Computed values

## GeC (germanium carbide) (No. 156), -4.5% (0001) biaxial strain
PBEsol0 results
calculated band gap: 3.28 eV

## fergusonite YNbO4 (C2/c)
HSE06 hybrid DFT results
calculated band gap: 5.24 eV
expt.: optical gap 4.3 eV (luminescence excitation spectrum)